- a-Ge<sub>0.5</sub>Te<sub>0.23</sub>S<sub>0.27</sub>: r2SCAN+rVV10 (remark: a learned potential made the glass) lattice vibrational entropy at 300 K 4.67 k_B per atom, ZPVE 28.9 meV atom⁻¹
- amorphous Ga28Te66Se6: r2SCAN+rVV10 (remark: a learned potential made the glass) lattice vibrational entropy at 300 K 5.48 k_B per atom, ZPVE 21.3 meV atom⁻¹
- Co<sub>0.76</sub>Zr<sub>0.07</sub>P<sub>0.17</sub> metallic glass: DFT (r2SCAN) (remark: a learned potential made the glass) lattice vibrational entropy at 300 K 3.43 k_B per atom, ZPVE 39.4 meV atom⁻¹
- a-In<sub>0.12</sub>Si<sub>0.35</sub>Te<sub>0.53</sub>: r2SCAN+rVV10 (remark: a learned potential made the glass) lattice vibrational entropy at 300 K 4.82 k_B per atom, ZPVE 31.8 meV atom⁻¹
- a-Si<sub>0.51</sub>La<sub>0.34</sub>B<sub>0.15</sub>O<sub>1.755</sub>: r2SCAN+rVV10 (remark: a learned potential made the glass) lattice vibrational entropy at 300 K 2.13 k_B per atom, ZPVE 90.7 meV atom⁻¹
- a-Ge<sub>0.16</sub>Sb<sub>0.48</sub>Te<sub>0.36</sub>: r2SCAN+rVV10 (remark: a learned potential made the glass) lattice vibrational entropy at 300 K 5.75 k_B per atom, ZPVE 19.2 meV atom⁻¹
- melt-quenched amorphous 76.5HfO<sub>2</sub>–18.5La<sub>2</sub>O<sub>3</sub>–4.9Ta<sub>2</sub>O<sub>5</sub> (mol%): r2SCAN+rVV10 (remark: a learned potential made the glass) lattice vibrational entropy at 300 K 2.66 k_B per atom, ZPVE 62.8 meV atom⁻¹
- a-Sn<sub>0.12</sub>Ge<sub>0.22</sub>Te<sub>0.66</sub>: r2SCAN+rVV10 (remark: a learned potential made the glass) lattice vibrational entropy at 300 K 5.86 k_B per atom, ZPVE 18.6 meV atom⁻¹